Zr₂BeGeTe (space group No. 187), element: Ge / PBEsol, harmonic, at constant volume / vibrational heat capacity at 298 K from PBEsol harmonic phonon calculations: 109.0 J/(mol K)
CeCoAl₄ (space group No. 51) / PBEsol, harmonic, at constant volume / vibrational heat capacity at 298 K from PBEsol harmonic phonon calculations: 133.8 J/(mol K)
Co4Be2Ge3 (space group R-3m) / PBEsol, harmonic, at constant volume / vibrational heat capacity at 298 K from PBEsol harmonic phonon calculations: 196.2 J/(mol K)
CuAu-I-type Ga₂SbAs, element: Sb / PBEsol, harmonic, at constant volume / vibrational heat capacity at 298 K from PBEsol harmonic phonon calculations: 94.4 J/(mol K)
Sc₂Co (space group No. 140) / PBEsol, harmonic, at constant volume / vibrational heat capacity at 298 K from PBEsol harmonic phonon calculations: 71.1 J/(mol K)
TmScRh2Te2 (space group P-4m2), element: Te / PBEsol, harmonic, at constant volume / vibrational heat capacity at 298 K from PBEsol harmonic phonon calculations: 142.8 J/(mol K)
OsB (space group No. 187) / PBEsol, harmonic, at constant volume / vibrational heat capacity at 298 K from PBEsol harmonic phonon calculations: 36.4 J/(mol K)
Ba₂InSbSe₅ (space group No. 36) / PBEsol, harmonic, at constant volume / vibrational heat capacity at 298 K from PBEsol harmonic phonon calculations: 218.7 J/(mol K)
Mg₂Nb₂O₇ (space group No. 12) / PBEsol, harmonic, at constant volume / vibrational heat capacity at 298 K from PBEsol harmonic phonon calculations: 208 J/(mol K)
monoclinic LaTaO₄ / PBEsol, harmonic, at constant volume / vibrational heat capacity at 298 K from PBEsol harmonic phonon calculations: 118.2 J/(mol K)
La₃ZnSn₂ (space group No. 63), element: Zn / PBEsol, harmonic, at constant volume / vibrational heat capacity at 298 K from PBEsol harmonic phonon calculations: 146.4 J/(mol K)
geikielite (MgTiO3) (space group R-3), element: Ti / PBEsol, harmonic, at constant volume / vibrational heat capacity at 298 K from PBEsol harmonic phonon calculations: 92.0 J/(mol K) [experimental value: heat capacity 91.9 J/(mol K) (298 K)]
TaSn2 (space group Fddd) / PBEsol, harmonic, at constant volume / vibrational heat capacity at 298 K from PBEsol harmonic phonon calculations: 72.6 J/(mol K)
Rh4Zn3Ge (space group P4/mmm), element: Zn / PBEsol, harmonic, at constant volume / vibrational heat capacity at 298 K from PBEsol harmonic phonon calculations: 187.2 J/(mol K)
Hf₄NbGe₄ (space group No. 62), element: Ge / PBEsol, harmonic, at constant volume / vibrational heat capacity at 298 K from PBEsol harmonic phonon calculations: 211.5 J/(mol K)